Y4ZnSeS2 (space group P2/m, monoclinic) by r²SCAN => principal component of the electric field gradient at the zinc site 5.00 ×10²¹ V/m², Zn-site field-gradient asymmetry parameter 0.24, magnitude of C_Q(Zn) 14.8 MHz, highest zero-field quadrupole resonance frequency of the Zn nuclei 4.38 MHz, principal component of the electric field gradient at the selenium site 3.70 ×10²¹ V/m², Se-site field-gradient asymmetry parameter 0.59
RbCuAuCl6 (space group P1, triclinic) by r2SCAN+U+rVV10 => principal component of the electric field gradient at the rubidium site 3.74 ×10²¹ V/m², Rb-site field-gradient asymmetry parameter 0.95, magnitude of C_Q(Rb) 12.1 MHz, highest zero-field quadrupole resonance frequency of the Rb nuclei 6.88 MHz, principal component of the electric field gradient at the copper site -11.2 ×10²¹ V/m², Cu-site field-gradient asymmetry parameter 0.21
LiRh2Be2 (space group P4/mbm) by r²SCAN => principal component of the electric field gradient at the lithium site 0.03 ×10²¹ V/m², principal component of the electric field gradient at the rhodium site -3.02 ×10²¹ V/m², Rh-site field-gradient asymmetry parameter 0.92, principal component of the electric field gradient at the beryllium site 0.07 ×10²¹ V/m², Be-site field-gradient asymmetry parameter 0.04, magnitude of C_Q(Be) 0.089 MHz
RbTlCaCl4 (space group I4mm, tetragonal) by r2SCAN+rVV10 => principal component of the electric field gradient at the rubidium site -2.83 ×10²¹ V/m², Rb-site field-gradient asymmetry parameter 0.00, magnitude of C_Q(Rb) 9.15 MHz, highest zero-field quadrupole resonance frequency of the Rb nuclei 4.58 MHz, principal component of the electric field gradient at the thallium site -11.4 ×10²¹ V/m², Tl-site field-gradient asymmetry parameter 0.00
DyPt4In (space group F-43m, cubic) by r²SCAN => principal component of the electric field gradient at the dysprosium site 0.00 ×10²¹ V/m², principal component of the electric field gradient at the indium site 0.00 ×10²¹ V/m²
Ca2UMoO6 (space group R3, rhombohedral) by r2SCAN+U => principal component of the electric field gradient at the molybdenum site 0.74 ×10²¹ V/m², Mo-site field-gradient asymmetry parameter 0.00, magnitude of C_Q(Mo) 0.393 MHz, highest zero-field quadrupole resonance frequency of the Mo nuclei 0.118 MHz
Sc4NiPt3 (space group Pmmm, orthorhombic) by r²SCAN => principal component of the electric field gradient at the nickel site 0.67 ×10²¹ V/m², Ni-site field-gradient asymmetry parameter 0.34, magnitude of C_Q(Ni) 2.64 MHz, highest zero-field quadrupole resonance frequency of the Ni nuclei 1.35 MHz
EuBi2O4Cl (space group P4/mmm) by r²SCAN => principal component of the electric field gradient at the bismuth site -24.2 ×10²¹ V/m², Bi-site field-gradient asymmetry parameter 0.00, magnitude of C_Q(Bi) 247 MHz, highest zero-field quadrupole resonance frequency of the Bi nuclei 41.1 MHz, principal component of the electric field gradient at the oxygen site 6.62 ×10²¹ V/m², O-site field-gradient asymmetry parameter 0.88